First-principles data

| crystal | space group | functional | result |
|---|---|---|---|
| orthorhombic NiCoHfY | Pmc2_1 | PBE | unit cell volume (Z = 2) 142.3 Å³; volume per atom 17.79 Å³ |
| orthorhombic IrUGe2 | Immm | LDA | unit cell volume 575.2 Å³; number of formula units Z 8; volume per atom 17.98 Å³ |
| rhombohedral Li3SbO6H6F2 | R-3m | r²SCAN+rVV10 | unit cell volume (hexagonal axes) 431.5 Å³; number of formula units Z 3 |
| monoclinic Ga2In3AlAs2P4 | C2 | HSE06 | unit cell volume (Z = 2) 570.3 Å³ |
| hexagonal MoWNb2S8 | P-6m2 | rev-vdW-DF2 | unit cell volume 222.5 Å³; number of atoms in the cell 12 |
| trigonal NbWHfC3 | P3m1 | r2SCAN | unit cell volume (Z = 1) 67.69 Å³ |
| tetragonal RuY2Ca | P4/mmm | rMS-RPBEl | unit cell volume 116.4 Å³; number of formula units Z 1 |
| orthorhombic Fe4SbAs | Imma | r2SCAN | unit cell volume 366.5 Å³; number of formula units Z 4 |
| rhombohedral Co2O3 | R-3c | r²SCAN+U | unit cell volume (hexagonal axes, 30 atoms) 254.7 Å³ |
| orthorhombic RuFe2O3Cl4 | Immm | r²SCAN+U+rVV10 | unit cell volume 343.0 Å³; number of atoms in the cell 20 |
| monoclinic Mg7Si4O16H2 | C2 | revPBE+D3 | unit cell volume 541.7 Å³; number of formula units Z 2 |
| triclinic AlPS2TeSe | P1 | PBEsol | unit cell volume 152.8 Å³; number of formula units Z 1 |
| ZrTi2Re8Al | P3m1 | PBEsol | unit cell volume 193.6 Å³; number of atoms in the cell 12 |
| Ni2PdB | Cmcm | r2SCAN | unit cell volume 164.2 Å³; number of atoms in the cell 16; volume per atom 10.26 Å³ |
| tetragonal Sc4AsSe4 | I4/m | PBEsol | unit cell volume 386.9 Å³; number of atoms in the cell 18 |
| tetragonal NiRu2Mn2Co3 | P-4m2 | WC | unit cell volume (Z = 1) 90.19 Å³ |